DFT results

formula, symmetry, functional, unit cell volume [Å³], number of formula units Z
Ti₆MoWFe₄, "I4/mmm, #139", r2SCAN, 331.1, 2